triplite lithium copper fluorosulfate / DFT (r2SCAN) / hull distance 4 meV per atom / cohesive energy Ec 4.29 eV atom⁻¹ / theoretical density 3.52 g/cm^3
C16H8F6O2 (P21/c) / r²SCAN+rVV10 / hull distance 293 meV per atom / cohesive energy Ec 5.29 eV atom⁻¹ / theoretical density 1.78 g/cm^3
CaCu3O13P3 (P21/m) / DFT (r2SCAN) / hull distance 105 meV per atom / cohesive energy Ec 4.85 eV atom⁻¹ / theoretical density 3.91 g/cm^3
CsGeTaS5 (P-1) / r²SCAN+rVV10 / hull distance 0.0 meV per atom / cohesive energy Ec 4.60 eV atom⁻¹ / theoretical density 4.38 g/cm^3 / E_form (SOC) -1.028 eV atom⁻¹; vs observed: density 4.363 g/cm³ (triclinic, calculated from X-ray cell)
PaBiNaS4 (Imma) / r²SCAN+rVV10 / hull distance 80 meV per atom / cohesive energy Ec 4.54 eV atom⁻¹ / theoretical density 5.01 g/cm^3 / E_form (SOC) -1.224 eV atom⁻¹
Cd2Rb2CsCl7 (I4/mmm) / r²SCAN+rVV10 / hull distance 7 meV per atom / cohesive energy Ec 3.11 eV atom⁻¹ / theoretical density 3.61 g/cm^3
C12H8N2O9P2VZn2 (P-1) / r²SCAN+rVV10 / hull distance 142 meV per atom / cohesive energy Ec 5.39 eV atom⁻¹ / theoretical density 2.47 g/cm^3
NH4Sn(SO4)F (P21/c) / r²SCAN+rVV10 / hull distance 45 meV per atom / cohesive energy Ec 4.01 eV atom⁻¹ / theoretical density 3.09 g/cm^3 / E_form (SOC) -1.262 eV atom⁻¹
VP3O9 (P212121) / r²SCAN+U / hull distance 22 meV per atom / theoretical density 2.98 g/cm^3
NaKP3 (Fmmm) / DFT (r2SCAN) / hull distance 23 meV per atom / cohesive energy Ec 2.92 eV atom⁻¹ / theoretical density 2.09 g/cm^3
CsBC2F8 (P21/m) / DFT (r2SCAN) / hull distance 310 meV per atom / cohesive energy Ec 4.58 eV atom⁻¹ / theoretical density 2.95 g/cm^3
Na2MgCuH5 (Cmc21) / DFT (r2SCAN) / hull distance 34 meV per atom / cohesive energy Ec 2.37 eV atom⁻¹ / theoretical density 2.25 g/cm^3
calcium fluorovanadate (P-1) / DFT (r2SCAN) / hull distance 0.0 meV per atom / cohesive energy Ec 6.04 eV atom⁻¹ / theoretical density 3.32 g/cm^3
BaCuBe2F8 (C2/m) / DFT (r2SCAN) / hull distance 43 meV per atom / cohesive energy Ec 4.97 eV atom⁻¹ / theoretical density 3.86 g/cm^3
CuHfF6 (C2/m) / DFT (r2SCAN) / hull distance 47 meV per atom / cohesive energy Ec 5.13 eV atom⁻¹ / theoretical density 4.72 g/cm^3 / E_form (SOC) -3.186 eV atom⁻¹
Ti2LiNa3Se6 (C2/m) / DFT (r2SCAN) / hull distance 0.0 meV per atom / cohesive energy Ec 3.80 eV atom⁻¹ / theoretical density 4.14 g/cm^3